Computed values

r²SCAN + SOC predicts that hole carriers in Ag2BiO3 [Pnn2, orthorhombic] (remark: The undoped crystal's own electrons and holes change the coefficient by 10 μV/K or more up to 10¹⁹ per cm³ at 900 K, and the second set's often at heavier doping and lower temperature too. Those values hang on the gap, and on giving electrons and holes the same relaxation time. r2SCAN usually makes a gap too narrow. HSE06 gives these bands a gap of 1.50 eV) has a highest power factor over relaxation time (with a coefficient of at least 100 microvolt per K, 300 K) of 4.6 ×10¹⁰ W/(m K² s).

r2SCAN gives a (1 1 0)-oriented TiCuB surface [Cmcm, orthorhombic] (Ti termination above Ti) a work function of 3.8 eV.